DFT results

r²SCAN gives GeTe2 [Pa-3, No. 205] (on the lattice of PbTe2) an average distance from each atom to its closest neighbor of 2.955 Å and a mean distance between the germanium site and the 6 closest atoms of 3.270 Å.
r²SCAN gives the (110) surface of Nb8Pt [I4/mmm] (13.7 Å film) an average distance from each atom to its closest neighbor of 2.785 Å, a separation of the film's two opposite outermost atomic planes of 11.37 Å and a shortest interatomic distance d_min of 2.753 Å.
r²SCAN gives InPt4(1 0 0) [I4/m, No. 87] (6.3 Å film) an average distance from each atom to its closest neighbor of 2.669 Å, a separation of the film's two opposite outermost atomic planes of 5.046 Å and a shortest interatomic distance d_min of 2.652 Å.
r²SCAN gives In7NAs6 [R3m] (on the lattice of In7NP6) an average distance from each atom to its closest neighbor of 2.470 Å and a mean distance between the arsenic site and the 4 closest atoms of 2.541 Å.
GGA-PBEsol gives CoMoPt2 [Pmm2, No. 25] (spins 90° spiral) an average distance from each atom to its closest neighbor of 2.664 Å.
r²SCAN gives CuNi2PdSc4 [R-3m, No. 166] (+1.5% shear strain between [0001] and [1-100]) an average distance from each atom to its closest neighbor of 2.758 Å, a shortest bond length from Cu to its first coordination sphere of 2.748 Å and a longest Cu–neighbour distance in the first coordination sphere of 2.778 Å.
HSE06 gives w-BN [P63mc, No. 186] (+1.5% shear strain between [11-20] and [1-100]) an average distance from each atom to its closest neighbor of 1.548 Å, a shortest bond length from N to its first coordination sphere of 1.548 Å and a longest N–neighbour distance in the first coordination sphere of 1.570 Å.
r²SCAN gives RhTeY [F-43m, No. 216] (-2.4% biaxial strain in the (111) plane, other dimensions held) an average distance from each atom to its closest neighbor of 2.760 Å, a shortest bond length from Te to its first coordination sphere of 2.759 Å and a longest Te–neighbour distance in the first coordination sphere of 2.808 Å.
GGA-PBEsol gives Al4CoNi4Ru2 [P3m1, No. 156] (+1.5% shear strain between [11-20] and [1-100]) an average distance from each atom to its closest neighbor of 2.405 Å, a shortest bond length from Ni to its first coordination sphere of 2.418 Å and a longest Ni–neighbour distance in the first coordination sphere of 2.902 Å.
GGA-PBEsol predicts that Ag3AlCu4 [Pmm2, No. 25] (on the lattice of NiAg3Cu4) has an average distance from each atom to its closest neighbor of 2.601 Å and a mean distance between the aluminum site and the 12 closest atoms of 2.666 Å.
HSE06 gives RbNa2P [Pmmn] (on the lattice of CsNa2P) an average distance from each atom to its closest neighbor of 3.146 Å and a mean distance between the rubidium site and the 16 closest atoms of 4.043 Å.
r²SCAN gives ScSi(0 0 1) [Pnma, No. 62] (7.9 Å film) an average distance from each atom to its closest neighbor of 2.574 Å, a separation of the film's two opposite outermost atomic planes of 6.759 Å and a shortest interatomic distance d_min of 2.377 Å.
r²SCAN predicts that the (311) surface of L12 TiPd3 [Pm-3m] (5.8 Å film) has an average distance from each atom to its closest neighbor of 2.570 Å, a separation of the film's two opposite outermost atomic planes of 4.607 Å and a shortest interatomic distance d_min of 2.422 Å.
r²SCAN gives Ca2CuO3(1 0 0) [Immm, No. 71] (6.5 Å film) an average distance from each atom to its closest neighbor of 1.994 Å, a separation of the film's two opposite outermost atomic planes of 4.725 Å and a shortest interatomic distance d_min of 1.893 Å.
r²SCAN gives Lu4CuIn3 [P4/mmm] (+2.4% biaxial strain in the (001) plane, other dimensions held) an average distance from each atom to its closest neighbor of 3.147 Å, a shortest bond length from Cu to its first coordination sphere of 2.964 Å and a longest Cu–neighbour distance in the first coordination sphere of 2.964 Å.
r²SCAN predicts that Co3Ag2Cu [C2/m] (on the lattice of Co3Pt2Cu) has an average distance from each atom to its closest neighbor of 2.473 Å and a mean distance between the silver site and the 12 closest atoms of 2.657 Å.
r²SCAN gives AgGaLaSc(1 1 0) [F-43m, No. 216] (12.6 Å film) an average distance from each atom to its closest neighbor of 2.958 Å, a separation of the film's two opposite outermost atomic planes of 10.81 Å and a shortest interatomic distance d_min of 2.832 Å.
rVV10 gives a nanosheet of HfIn2Se3 [P21/m, No. 11] (1 layer) an average distance from each atom to its closest neighbor of 2.794 Å, a height difference Δz between the highest and lowest atoms of 10.34 Å, a lattice parameter a of 3.903 Å and a b-axis lattice constant of 8.057 Å.
r²SCAN gives Os2U(10-10) [P63/mmc, No. 194] (14.0 Å film) an average distance from each atom to its closest neighbor of 2.563 Å, a separation of the film's two opposite outermost atomic planes of 12.49 Å and a shortest interatomic distance d_min of 2.405 Å.
r²SCAN gives CaHgNi4 [F-43m, No. 216] (remark: doubtful: the cells may be in different spin or electronic states, so their differences needn't come from the stated change) an average distance from each atom to its closest neighbor of 2.602 Å, a lattice parameter a of 6.983 Å and a mean distance between the mercury site and the 16 closest atoms of 2.926 Å.
HSE06 gives delafossite CuO2Sc [R-3m, No. 166] (+4.5% biaxial strain in the (11-20) plane, other dimensions held) an average distance from each atom to its closest neighbor of 1.980 Å, a shortest bond length from O to its first coordination sphere of 1.918 Å and a longest O–neighbour distance in the first coordination sphere of 1.918 Å.
HSE06 gives CrF3O3Rb3 [R3, No. 146] (on the lattice of Rb3MoO3F3) an average distance from each atom to its closest neighbor of 2.110 Å and a mean distance between the chromium site and the 3 closest atoms of 1.611 Å.
r²SCAN gives OsSSb [P21/c, No. 14] (on the lattice of FeSbS) an average distance from each atom to its closest neighbor of 2.332 Å and a mean distance between the osmium site and the 3 closest atoms of 2.280 Å.
r²SCAN predicts that ordered Hg0.5Zn0.5S0.75Te0.25(11-20) [P3m1, No. 156] (10.1 Å film) has an average distance from each atom to its closest neighbor of 2.411 Å, a separation of the film's two opposite outermost atomic planes of 9.707 Å and a shortest interatomic distance d_min of 2.252 Å.